DFT results

Formula; Space group; Theory; Result
zinc-blende beryllium polonide; F-43m; PET-MAD-S 1.6 (machine-learned potential); "cell volume (Z = 4) 200.3 Å³; volume per atom 25.04 Å³"
PdNiCuSb; Pmmm; HSE06; cell volume (4 atoms) 57.78 Å³